Simulation summary

orthorhombic sodium chloride (NaCl3) (Pnma, No. 62), positive charge carriers (holes); r2SCAN + SOC (remark: The holes are so heavy that they may hop rather than move in bands, which the calculation assumes); peak τ-scaled power factor σS²/τ at room temperature: 9.0 ×10¹⁰ W/(m K² s); peak τ-scaled power factor σS²/τ at 600 K: 12 ×10¹⁰ W/(m K² s); peak τ-scaled power factor σS²/τ at 900 K: 12 ×10¹⁰ W/(m K² s)
monoclinic C6H12 (P21/c, No. 14), at 3 gigapascals; rVV10 (remark: doubtful); harmonic average of the effective mass of holes over crystal directions: 2.005 mₑ